Computed values

| Formula | Symmetry | System | Theory | E$_{f}$ [eV] |
|---|---|---|---|---|
| Sc1 Sn1 Zn2 | P4/mmm | neutral scandium vacancy (V$_{Sc}$), Sc-rich | r²SCAN | 2.36 |
| Nb1 S2 Sn1 | P6$_{3}$/mmc | neutral niobium vacancy (V$_{Nb}$), Nb-rich | r²SCAN | 4.92 |